{"compound": "MnPtO3", "space_group": "R-3", "method": "r2SCAN meta-GGA", "volume of the unit cell (hexagonal axes, 30 atoms) [Å³]": 340.1}
{"compound": "BaSrHfZrO6", "space_group": "F-43m", "method": "r2SCAN meta-GGA", "volume of the unit cell (40 atoms) [Å³]": 577.2}
{"compound": "ScCsMo2O8", "space_group": "P-3m1", "method": "MACE-MPA-0 (machine-learned potential)", "volume of the unit cell (12 atoms) [Å³]": 257.7}
{"compound": "BSeCl", "space_group": "Amm2", "method": "rVV10", "volume of the unit cell (6 atoms) [Å³]": 144.2}
{"compound": "Ca5Pt", "space_group": "C2/m", "method": "r2SCAN meta-GGA", "volume of the unit cell (12 atoms) [Å³]": 418.9}
{"compound": "Ba2TiPbO6", "space_group": "Fm-3m", "method": "revPBE", "volume of the unit cell (40 atoms) [Å³]": 603.4}
{"compound": "GeSi4C5", "space_group": "I-4", "method": "DFT-LDA", "volume of the unit cell [Å³]": 206.8, "number of formula units Z": 2}
{"compound": "CuTiO3", "space_group": "P1", "method": "r2SCAN+U", "volume of the unit cell [Å³]": 203.2, "number of atoms in the cell": 20, "volume per atom [Å³]": 10.16}
{"compound": "Sn3I8Cl12", "space_group": "C2", "method": "r2SCAN+rVV10", "volume of the unit cell (46 atoms) [Å³]": 1690}
{"compound": "CsRb3Pt2Bi4", "space_group": "Amm2", "method": "GGA-PBEsol", "volume of the unit cell [Å³]": 740.4, "number of atoms in the cell": 20, "volume per atom [Å³]": 37.02}
{"compound": "SrGeF6", "space_group": "R-3m", "method": "LDA+U", "volume of the unit cell (hexagonal axes, Z = 3) [Å³]": 282.2}
{"compound": "BaMgSe2O8", "space_group": "R-3", "method": "HSE06 hybrid DFT", "volume of the unit cell (hexagonal axes, Z = 3) [Å³]": 507.2}
{"compound": "stannite copper manganese tin sulfide", "method": "MS2", "volume of the unit cell (16 atoms) [Å³]": 325.8}
{"compound": "Cs4Rb2SbP", "space_group": "P-6m2", "method": "GGA-PBEsol", "volume of the unit cell (8 atoms) [Å³]": 371.7, "volume per atom [Å³]": 46.47}
{"compound": "RhTc2O8", "space_group": "C2/m", "method": "r2SCAN+rVV10", "volume of the unit cell [Å³]": 278.1, "number of atoms in the cell": 22}
{"compound": "Zr2Ni4ZnAl", "space_group": "P-3m1", "method": "optB88-vdW", "volume of the unit cell [Å³]": 117.0, "number of formula units Z": 1}